orthorhombic Na2Zn2Si2O7 (Ama2); r2SCAN; net magnetic moment 0.00 μB/formula unit
tetragonal NiRh2O4; r2SCAN; magnetic moment per formula unit 0.00 μB
trigonal Y7B3 (P3); r2SCAN (remark: the magnetic order is undecided); magnetic moment 0.28 μB/formula unit
tetragonal Na2BeSiSe4 (I-42m); r2SCAN; magnetic moment 0.00 μB/formula unit
triclinic Ba4Zn3Fe2Si3O16 (P1); HSE06 (remark: the magnetic order is undecided); total spin moment 0.00 μB/formula unit
orthorhombic CrPd6Zn5 (Cmmm); r2SCAN; total magnetic moment 0.00 μB/formula unit
orthorhombic KAgUTe3 (Cmcm); r2SCAN+rVV10; magnetic moment 0.00 μB per formula unit
orthorhombic MnFe6Ga6 (Immm); r2SCAN; magnetic moment per formula unit 17.01 μB
trigonal BaZn2V2O8 (P-3m1); PBE+U; total magnetic moment 0.00 μB per formula unit
tetragonal V3MoRu2 (P4/mmm); r2SCAN; magnetic moment 0.68 μB/formula unit
tetragonal Ba3ZrOsO7 (I4mm); optB88-vdW; net magnetic moment 0.07 μB per formula unit
tetragonal Cs2UI2Br4 (I4/mmm); r2SCAN+U; magnetic moment 2.00 μB per formula unit